Calculated properties

According to r2SCAN meta-GGA, trigonal O6 Sr1 Te1 Zr1 (P312, trigonal) has a lattice thermal conductivity along a at 300 K by the Boltzmann equation in r2SCAN of 6.05 W/(m K), a lattice thermal conductivity along b at 300 K by the Boltzmann equation in r2SCAN of 6.05 W/(m K), a lattice thermal conductivity along c at 300 K by the Boltzmann equation in r2SCAN of 3.43 W/(m K), a free path beyond which half of the heat is carried at 300 K by the Boltzmann equation in r2SCAN of 24.4 nm, a mean lattice thermal conductivity with one isotope of each element at 300 K by the Boltzmann equation in r2SCAN of 5.23 W/(m K) and a share of the heat-carrying phonons' scattering that is by four-phonon collisions at 300 K by the Boltzmann equation in r2SCAN of 5.6 %.

According to r2SCAN meta-GGA, a small electron polaron in orthorhombic Hf2 N2 S1 (Immm, orthorhombic) (remark: no self-trapped carrier was found) has a trapping energy of 0.00 eV.